DFT results

PBEsol run on gamma′-Ni3Al in Pm-3m finished: volume of the conventional unit cell = 43.60 Å³, number of formula units Z = 1
rigid-ion Morse (force field) run on pseudobrookite ferric titanate finished: cell volume = 353.6 Å³, number of atoms in the cell = 32
rVV10 run on delafossite CoPdO2 in R-3m finished: volume of the conventional unit cell (hexagonal axes, Z = 3) = 129.4 Å³, volume per atom = 10.78 Å³
r2SCAN+rVV10 run on Au9InSb2 in P-3m1 finished: unit cell volume = 226.0 Å³, number of atoms in the cell = 12
rev-vdW-DF2 run on Al2TeS in C2/m finished: volume of the conventional unit cell (16 atoms) = 429.3 Å³
optPBE-vdW run on TaTiMo2 in Cmmm finished: unit cell volume = 132.4 Å³, number of formula units Z = 2
vdW-DF-C09 run on ScGe2TaO6 in Fm-3m, no. 225 finished: volume of the unit cell = 510.3 Å³, number of atoms in the cell = 40
PBEsol run on Co4Cu3Si in I4/mmm, no. 139 finished: unit-cell volume = 170.2 Å³, number of atoms in the cell = 16
PBE run on InBN2 in R3m, no. 160 finished: volume of the unit cell (hexagonal axes) = 129.2 Å³, number of atoms in the cell = 12
r2SCAN+U run on V4Al2O13 in C2/m, no. 12 finished: unit-cell volume (Z = 2) = 419.9 Å³
LDA run on 24R-silicon carbide finished: cell volume V (hexagonal axes, 48 atoms) = 490.3 Å³, volume per atom = 10.21 Å³
MACE-MPA-0 (machine-learned potential) run on L12 SnNi3 finished: cell volume = 51.57 Å³, number of formula units Z = 1
r2SCAN, at 300 K with vibrations run on rock salt terbium nitride finished: unit cell volume (Z = 4) = 120.8 Å³, volume per atom = 15.10 Å³
HSE06 run on MgSrBaS2I2 in I4mm, no. 107 finished: cell volume = 431.2 Å³, number of atoms in the cell = 14
PBEsol+D3(BJ) run on Rb4TeHI in I4mm, no. 107 finished: unit cell volume (14 atoms) = 511.5 Å³, volume per atom = 36.54 Å³
rigid-ion Morse (force field) run on Li4SiGeO6 in Cm, no. 8 finished: conventional cell volume = 252.7 Å³, number of formula units Z = 2, volume per atom = 10.53 Å³